DFT results

compound & space group & method & remark & result \\
\hline
rhombohedral NaHoS2(0001)/hexagonal TlInS2(0001) & - & r2SCAN+rVV10 with HSE06 band edges & 4f levels left out & valence-band offset (NaHoS2 minus TlInS2) -1.11 eV; conduction-band offset (NaHoS2 minus TlInS2) 1.21 eV \\
AsBePSi & No. 24 & r2SCAN & - & rigidity modulus 70 GPa; Young's modulus 167 GPa \\